Sr<sub>3</sub>In<sub>2</sub>Ge<sub>2</sub> (Immm) by r2SCAN => average Bader volume of Sr 22.2 Å^3, average Bader volume of In 33.1 Å^3, average Bader volume of Ge 40.9 Å^3
alpha-manganese monoarsenide by r2SCAN => average Bader volume of Mn 11.6 Å^3, average Bader volume of As 23.1 Å^3
Sr2NiPd4Ga3 (P-4m2) by r2SCAN => average Bader volume of Sr 18.1 Å^3, average Bader volume of Ni 15.8 Å^3, average Bader volume of Pd 22.6 Å^3, average Bader volume of Ga 16.8 Å^3
Zn<sub>2</sub>GaO<sub>2</sub>N (Cmc2<sub>1</sub>) by r2SCAN => average Bader volume of Zn 10.7 Å^3, average Bader volume of Ga 9.0 Å^3, average Bader volume of O 13.0 Å^3, average Bader volume of N 13.9 Å^3
Ni8PtP2 (Cm) by r2SCAN => average Bader volume of Ni 10.2 Å^3, average Bader volume of Pt 17.2 Å^3, average Bader volume of P 12.4 Å^3
AmBr2 (Pnma) by r²SCAN+rVV10 => average Bader volume of Am 24.2 Å^3, average Bader volume of Br 36.3 Å^3
CrHf<sub>3</sub>S<sub>6</sub> (R-3) by r2SCAN => average Bader volume of Cr 11.5 Å^3, average Bader volume of Hf 12.5 Å^3, average Bader volume of S 25.6 Å^3
NpCoC<sub>2</sub> (Amm2) by r2SCAN => average Bader volume of Np 18.2 Å^3, average Bader volume of Co 11.6 Å^3, average Bader volume of C 9.9 Å^3
Mn3Be2Si4 (C2/c) by r2SCAN => average Bader volume of Mn 12.4 Å^3, average Bader volume of Be 2.4 Å^3, average Bader volume of Si 13.0 Å^3
TiWRh<sub>6</sub> (P4/mmm) by r2SCAN => average Bader volume of Ti 9.0 Å^3, average Bader volume of W 13.0 Å^3, average Bader volume of Rh 15.0 Å^3
Rb<sub>4</sub>Mg<sub>3</sub>F<sub>10</sub> (I4/mmm) by r2SCAN => average Bader volume of Rb 22.5 Å^3, average Bader volume of Mg 4.6 Å^3, average Bader volume of F 14.3 Å^3
YRhAl4 (Cmcm) by r2SCAN => average Bader volume of Y 16.1 Å^3, average Bader volume of Rh 33.4 Å^3, average Bader volume of Al 14.6 Å^3
Y<sub>2</sub>ScSi<sub>2</sub> (Immm) by r2SCAN => average Bader volume of Y 17.9 Å^3, average Bader volume of Sc 16.2 Å^3, average Bader volume of Si 30.1 Å^3
C<sub>6</sub>H<sub>10</sub>AuCl (P4<sub>1</sub>) by r²SCAN+rVV10 => average Bader volume of Au 25.9 Å^3, average Bader volume of C 10.3 Å^3, average Bader volume of H 6.6 Å^3, average Bader volume of Cl 31.7 Å^3
LaCoSb<sub>2</sub> (I4/mmm) by r2SCAN => average Bader volume of La 22.6 Å^3, average Bader volume of Co 14.8 Å^3, average Bader volume of Sb 30.8 Å^3
BiMgTeO<sub>6</sub> (P-31c) by r2SCAN => average Bader volume of Bi 15.6 Å^3, average Bader volume of Mg 4.5 Å^3, average Bader volume of Te 8.5 Å^3, average Bader volume of O 13.7 Å^3
ordered Ba<sub>0.2</sub>Sr<sub>0.2</sub>Ca<sub>0.6</sub> (Cmcm) by r2SCAN => average Bader volume of Ba 45.0 Å^3, average Bader volume of Sr 40.3 Å^3, average Bader volume of Ca 54.3 Å^3
ZnIn2SnO6 (R3) by r2SCAN => average Bader volume of Zn 9.5 Å^3, average Bader volume of In 11.9 Å^3, average Bader volume of Sn 10.2 Å^3, average Bader volume of O 12.8 Å^3
LaPt4In6 (I-42m) by r2SCAN => average Bader volume of La 23.0 Å^3, average Bader volume of Pt 24.3 Å^3, average Bader volume of In 21.1 Å^3
LaYBiAs (R3m) by r²SCAN+rVV10 => average Bader volume of La 23.5 Å^3, average Bader volume of Y 16.9 Å^3, average Bader volume of Bi 43.6 Å^3, average Bader volume of As 36.3 Å^3
C10H18CaCl2F2N2O4 (P21) by r²SCAN+rVV10 => average Bader volume of Ca 12.3 Å^3, average Bader volume of C 8.0 Å^3, average Bader volume of O 19.0 Å^3, average Bader volume of N 13.3 Å^3, average Bader volume of H 5.2 Å^3, average Bader volume of Cl 34.4 Å^3
Mg6NiCoO8 (P4/mmm) by r²SCAN+U => average Bader volume of Mg 4.5 Å^3, average Bader volume of Ni 8.6 Å^3, average Bader volume of Co 8.7 Å^3, average Bader volume of O 13.1 Å^3
Y<sub>2</sub>Sc<sub>2</sub>C (P-3m1) by r2SCAN => average Bader volume of Y 34.1 Å^3, average Bader volume of Sc 14.1 Å^3, average Bader volume of C 20.3 Å^3
FeAgZn2 (R-3m) by r2SCAN => average Bader volume of Fe 13.3 Å^3, average Bader volume of Ag 16.6 Å^3, average Bader volume of Zn 13.7 Å^3
Rh2InSn2 (Pmmn) by r2SCAN => average Bader volume of Rh 19.4 Å^3, average Bader volume of In 17.5 Å^3, average Bader volume of Sn 20.4 Å^3
Rb<sub>2</sub>SnTeSe<sub>2</sub> (P-1) by r²SCAN+rVV10 => average Bader volume of Rb 30.5 Å^3, average Bader volume of Sn 22.8 Å^3, average Bader volume of Te 55.4 Å^3, average Bader volume of Se 44.2 Å^3
Cu<sub>3</sub>AgIn (C2/m) by r2SCAN => average Bader volume of Cu 13.0 Å^3, average Bader volume of Ag 17.3 Å^3, average Bader volume of In 17.6 Å^3
Li<sub>6</sub>FeBr<sub>8</sub> (I4/mmm) by r²SCAN+U => average Bader volume of Li 3.9 Å^3, average Bader volume of Fe 11.9 Å^3, average Bader volume of Br 36.6 Å^3
CrCmPoO6 (P-31c) by r2SCAN => average Bader volume of Cr 7.2 Å^3, ⟨V<sub>Bader</sub>⟩(Cm) 17.8 Å^3, average Bader volume of Po 12.7 Å^3, average Bader volume of O 14.0 Å^3
CrVS<sub>3</sub> (P2<sub>1</sub>/m) by r2SCAN => average Bader volume of Cr 9.6 Å^3, average Bader volume of V 9.6 Å^3, average Bader volume of S 22.7 Å^3
In<sub>2</sub>HfF<sub>6</sub> (C2/m) by r²SCAN+rVV10 => average Bader volume of In 29.2 Å^3, average Bader volume of Hf 9.7 Å^3, average Bader volume of F 15.8 Å^3
Y<sub>11</sub>Ta<sub>5</sub>O<sub>28</sub> (C2/m) by r2SCAN => average Bader volume of Y 12.3 Å^3, average Bader volume of Ta 10.2 Å^3, average Bader volume of O 13.7 Å^3